DFT results

WZrAlCu metallic glass (atomic ratio W:Zr:Al:Cu = 53:28:14:5) | r2SCAN meta-GGA (remark: a learned potential made the glass) | mass density ρ_m: 12.0 g cm⁻³
intermetallic SrPtAu11 [C2/m, no. 12] | r2SCAN meta-GGA | electronic DOS at the Fermi energy: 0.27 per eV per atom
Pb2GeHgTe4 [Cmmm, no. 65] | vdW-DF-C09 | D(E) averaged from about 0.2 eV below to about 0.2 eV above E_F: 0.306 states/eV per atom
YP5 [P21/m], (10-1) surface, ending in 2 P over YP2 | r2SCAN meta-GGA | average surface stress (f_xx + f_yy)/2 (positive in tension): 0.4 N/m